Computed values

Al3VO6 (space group R3), temperature: 300, grain: 20 / r2SCAN+U / 4-phonon to total scattering rate ratio τ_4ph⁻¹/τ_tot⁻¹ for heat-carrying modes (phonon BTE, r2SCAN+U, 300 K): 2.4 % / MFP above which phonons contribute half of κ_L at 300 K from the Boltzmann transport equation with r²SCAN+U: 41.5 nm
MnV5Cl12 (space group #164), temperature: 300 / r2SCAN+U+rVV10 / 4-phonon to total scattering rate ratio τ_4ph⁻¹/τ_tot⁻¹ for heat-carrying modes (phonon BTE, r2SCAN+U, 300 K): 10.0 % / MFP above which phonons contribute half of κ_L at 300 K from the Boltzmann transport equation with r²SCAN+U: 32.5 nm
ilmenite-type TiSnO3 (space group R-3) / r2SCAN+U+rVV10 / 4-phonon to total scattering rate ratio τ_4ph⁻¹/τ_tot⁻¹ for heat-carrying modes (phonon BTE, r2SCAN+U, 300 K): 5.0 % / MFP above which phonons contribute half of κ_L at 300 K from the Boltzmann transport equation with r²SCAN+U: 146.6 nm / average lattice thermal conductivity of the isotopically pure crystal at 300 K (BTE, r2SCAN+U): 12.00 W/m-K
antipovite (Cu5O2(PO4)2), temperature: 300 / r2SCAN+U / 4-phonon to total scattering rate ratio τ_4ph⁻¹/τ_tot⁻¹ for heat-carrying modes (phonon BTE, r2SCAN+U, 300 K): 27.5 % / MFP above which phonons contribute half of κ_L at 300 K from the Boltzmann transport equation with r²SCAN+U: 2.5 nm
spinel ZFO (space group #227), temperature: 300 / r2SCAN+U / 4-phonon to total scattering rate ratio τ_4ph⁻¹/τ_tot⁻¹ for heat-carrying modes (phonon BTE, r2SCAN+U, 300 K): 5.9 % / MFP above which phonons contribute half of κ_L at 300 K from the Boltzmann transport equation with r²SCAN+U: 169.1 nm